compound & symmetry & system & method & remark & formation energy with Fermi level in mid gap [eV] \\
\hline
β-zinc oxalate & - & H in an interstitial position, defect formation energy minimized over growth conditions & r2SCAN with HSE06 band edges & - & 1.24 \\
Mg5CdO6 & C2/m & In-on-Cd substitution, defect formation energy minimized over growth conditions & r2SCAN with HSE06 band edges & further charges may be stable & -0.22 \\
CaGe2O5 & P-1 & interstitial O, in the growth that favours it most & r2SCAN with HSE06 band edges & further charges may be stable & 2.83 \\
HgZnS2 & P-4m2 & La on Hg's site, in the growth that favours it most & r2SCAN with HSE06 band edges & - & 1.16 \\
stannite Cu2CdSiTe4 & - & Eu-on-Cd substitution, defect formation energy minimized over growth conditions & r2SCAN+rVV10 with HSE06 band edges & - & 1.26 \\
GaAl4Sb5 & Imm2 & Sb antisite on the Al site, 4d site at (0, 0.4, 0.0), at the chemical potential limit giving the lowest defect formation energy & r2SCAN+rVV10 with HSE06 band edges & - & 1.58 \\
La2Zn2O5 & Pnma & Ho-on-La substitution, defect formation energy minimized over growth conditions & r2SCAN with HSE06 band edges & - & 0.49 \\
K3AlAs2 & P-1 & Tm-on-K substitution, 2i, frac. coords. 0.46 0.42 0.31, growth conditions minimizing the defect's E_form & r2SCAN+rVV10 with HSE06 band edges & further charges may be stable & 1.23 \\
In7GaP8 & F-43m & Ga antisite on the In site, under growth conditions most conducive to the defect, on the 4a site at (0, 0, 0) & r2SCAN+rVV10 with HSE06 band edges & - & 0.02 \\
ScPSe3S & P-1 & H in an interstitial position, defect formation energy minimized over growth conditions & r2SCAN+rVV10 with HSE06 band edges & - & 1.26 \\
SbAsSe3 & Pnma & Te-on-Sb substitution, defect formation energy minimized over growth conditions & r2SCAN+rVV10 with HSE06 band edges & - & 0.34 \\
chalcopyrite BeSnAs2 & - & As interstitial, defect formation energy minimized over growth conditions & r2SCAN with HSE06 band edges & - & 3.41 \\
Zr3O3N2 & Cm & vacancy on the N sublattice, under growth conditions most conducive to the defect, on the 2a site at (0.56, 0, 0.36) & r2SCAN with HSE06 band edges & further charges may be stable & 1.38 \\
CdZn3Se4 & P-43m & Se on Zn's site, in the growth that favours it most & r2SCAN with HSE06 band edges & further charges may be stable & 1.63 \\
YMo2SbO9 & C2/c & Cr-on-Mo substitution, Wyckoff position 8f (0.25, 0.19, 0.7), at the chemical potential limit most favorable to the defect & r2SCAN with HSE06 band edges & further charges may be stable & 1.89 \\
SrCa(CO3)2 & Pmc21 & H in an interstitial position, defect formation energy minimized over growth conditions & r2SCAN with HSE06 band edges & - & 1.93 \\